HfTi$_2$As$_2$ in P4/mbm / r²SCAN / quadrupole coupling size (Ti) 17.8 MHz / highest NQR line (Ti) 3.57 MHz / field gradient Vzz (As) 4.61 ×10²¹ V/m² / field gradient's asymmetry (As) 0.72 / quadrupole coupling size (As) 34.7 MHz / highest NQR line (As) 18.8 MHz
TiNbPdZn in P4mm / r²SCAN / quadrupole coupling size (Nb) 4.86 MHz / highest NQR line (Nb) 0.809 MHz / field gradient Vzz (Pd) 2.78 ×10²¹ V/m² / field gradient's asymmetry (Pd) 0.00 / quadrupole coupling size (Pd) 44.4 MHz / highest NQR line (Pd) 13.3 MHz
LaHf$_2$Fe$_9$ in R-3m / r²SCAN / quadrupole coupling size (Hf) 383 MHz / highest NQR line (Hf) 82.1 MHz
CsZn2AsH2 in Cmcm / r²SCAN / quadrupole coupling size (Zn) 7.79 MHz / highest NQR line (Zn) 2.31 MHz / field gradient Vzz (As) 3.69 ×10²¹ V/m² / field gradient's asymmetry (As) 0.03 / quadrupole coupling size (As) 27.7 MHz / highest NQR line (As) 13.9 MHz
Ni$_7$AlSb$_2$As$_2$ in I4/mmm / r²SCAN / quadrupole coupling size (Sb) 54.4 MHz / highest NQR line (Sb) 16.3 MHz / field gradient Vzz (As) -7.88 ×10²¹ V/m² / field gradient's asymmetry (As) 0.00 / quadrupole coupling size (As) 59.3 MHz / highest NQR line (As) 29.6 MHz
MnVO$_4$ in C2/m / r2SCAN+U / quadrupole coupling size (V) 4.53 MHz / highest NQR line (V) 0.970 MHz
K$_4$OBrCl in Cmcm / r2SCAN+rVV10 / quadrupole coupling size (Br) 19.3 MHz / highest NQR line (Br) 9.71 MHz / field gradient Vzz (Cl) -0.95 ×10²¹ V/m² / field gradient's asymmetry (Cl) 0.23 / quadrupole coupling size (Cl) 1.88 MHz / highest NQR line (Cl) 0.948 MHz
Bi$_2$CuScS$_5$ in Cmc2$_1$ / r²SCAN / quadrupole coupling size (Sc) 5.47 MHz / highest NQR line (Sc) 1.17 MHz
nickel monosulfide in P6$_3$/m / r²SCAN / quadrupole coupling size (S) 4.60 MHz / highest NQR line (S) 2.60 MHz
Th$_2$ZrB$_6$C$_3$ in P6/mmm / r²SCAN / quadrupole coupling size (Zr) 2.78 MHz / highest NQR line (Zr) 0.835 MHz / field gradient Vzz (B) 0.98 ×10²¹ V/m² / field gradient's asymmetry (B) 0.65 / quadrupole coupling size (B) 0.958 MHz / highest NQR line (B) 0.511 MHz
Sc3MgIn in Cmcm / r²SCAN / quadrupole coupling size (In) 17.8 MHz / highest NQR line (In) 2.96 MHz
SbNSe in P2$_1$/c / r2SCAN+rVV10 / quadrupole coupling size (N) 5.61 MHz / highest NQR line (N) 4.23 MHz / field gradient Vzz (Se) -32.5 ×10²¹ V/m² / field gradient's asymmetry (Se) 0.62
Cs2BaInBr5 in Cmc21 / r2SCAN+rVV10 / quadrupole coupling size (In) 108 MHz / highest NQR line (In) 18.0 MHz
Sr$_2$Pd$_2$Cu in C2/c / r²SCAN / quadrupole coupling size (Pd) 196 MHz / highest NQR line (Pd) 52.6 MHz / field gradient Vzz (Cu) -4.07 ×10²¹ V/m² / field gradient's asymmetry (Cu) 0.32 / quadrupole coupling size (Cu) 21.7 MHz / highest NQR line (Cu) 11.0 MHz
Ba$_2$LuCrO$_6$ in Fm-3m / r2SCAN+U / quadrupole coupling size (Lu) 109 MHz / highest NQR line (Lu) 23.3 MHz / field gradient Vzz (Cr) -9.57 ×10²¹ V/m² / field gradient's asymmetry (Cr) 0.00 / quadrupole coupling size (Cr) 34.7 MHz / highest NQR line (Cr) 17.4 MHz
BaSrFe$_4$O$_8$ in P-31m / r2SCAN+U / quadrupole coupling size (Sr) 58.4 MHz / highest NQR line (Sr) 9.73 MHz / field gradient Vzz (Fe) 1.29 ×10²¹ V/m² / field gradient's asymmetry (Fe) 0.00
LaMgPd$_2$Ga in I-4m2 / r²SCAN / quadrupole coupling size (Mg) 0.334 MHz / highest NQR line (Mg) 0.100 MHz / field gradient Vzz (Pd) 8.11 ×10²¹ V/m² / field gradient's asymmetry (Pd) 0.70 / quadrupole coupling size (Pd) 129 MHz / highest NQR line (Pd) 36.0 MHz
KSeH in P21/m / r2SCAN+rVV10 / quadrupole coupling size (H) 0.122 MHz / highest NQR line (H) 0.091 MHz / field gradient Vzz (Se) 44.9 ×10²¹ V/m² / field gradient's asymmetry (Se) 0.00
Rb$_2$LiSrBr$_5$ in Cmc2$_1$ / r2SCAN+rVV10 / quadrupole coupling size (Sr) 21.4 MHz / highest NQR line (Sr) 3.32 MHz
weberite-type Ag$_2$MgGaF$_7$ / r²SCAN / quadrupole coupling size (Ga) 6.67 MHz / highest NQR line (Ga) 3.42 MHz
CaPt$_7$Sb$_2$P$_2$ in I4/mmm / r²SCAN / quadrupole coupling size (Sb) 172 MHz / highest NQR line (Sb) 51.5 MHz / field gradient Vzz (P) -2.86 ×10²¹ V/m² / field gradient's asymmetry (P) 0.00
Zr3NiPt2ZnIn2 in Amm2 / r²SCAN / quadrupole coupling size (Zn) 1.77 MHz / highest NQR line (Zn) 0.478 MHz / field gradient Vzz (In) 5.87 ×10²¹ V/m² / field gradient's asymmetry (In) 0.87 / quadrupole coupling size (In) 110 MHz / highest NQR line (In) 17.1 MHz
Ca$_2$CuGa$_6$ in P-3m1 / r²SCAN / quadrupole coupling size (Cu) 3.77 MHz / highest NQR line (Cu) 1.89 MHz / field gradient Vzz (Ga) -4.58 ×10²¹ V/m² / field gradient's asymmetry (Ga) 0.87 / quadrupole coupling size (Ga) 18.9 MHz / highest NQR line (Ga) 10.6 MHz
Sc$_2$NiIr$_5$B$_2$ in P4/mbm / r²SCAN / quadrupole coupling size (Ni) 15.5 MHz / highest NQR line (Ni) 7.74 MHz / field gradient Vzz (B) 0.34 ×10²¹ V/m² / quadrupole coupling size (B) 0.334 MHz / highest NQR line (B) 0.167 MHz
La$_2$ScAu$_3$Ga$_4$ in P-4m2 / r²SCAN / quadrupole coupling size (Sc) 4.44 MHz / highest NQR line (Sc) 0.950 MHz
NaInAs$_2$O$_7$ in C2/c / r²SCAN / quadrupole coupling size (In) 53.4 MHz / highest NQR line (In) 8.67 MHz
LaGa(PO$_4$)$_2$ in P-3 / r²SCAN / quadrupole coupling size (Ga) 7.75 MHz / highest NQR line (Ga) 3.87 MHz / field gradient Vzz (P) -0.68 ×10²¹ V/m² / field gradient's asymmetry (P) 0.00
Cu$_2$PtGa in Pmmn / r²SCAN / quadrupole coupling size (Ga) 12.5 MHz / highest NQR line (Ga) 6.26 MHz
RbScGeBr$_6$ in P312 / r2SCAN+rVV10 / quadrupole coupling size (Sc) 1.30 MHz / highest NQR line (Sc) 0.279 MHz / field gradient Vzz (Ge) -0.171 ×10²¹ V/m² / field gradient's asymmetry (Ge) 0.00 / quadrupole coupling size (Ge) 0.812 MHz / highest NQR line (Ge) 0.135 MHz
CsRbSn$_2$Bi$_2$ in P3m1 / r2SCAN+rVV10 / quadrupole coupling size (Rb) 7.30 MHz / highest NQR line (Rb) 3.65 MHz
La$_5$Ru$_2$Sb in I4/mcm / r²SCAN / quadrupole coupling size (Sb) 12.1 MHz / highest NQR line (Sb) 3.62 MHz
Hf2CoAs in P21/m / r²SCAN / quadrupole coupling size (As) 9.94 MHz / highest NQR line (As) 5.09 MHz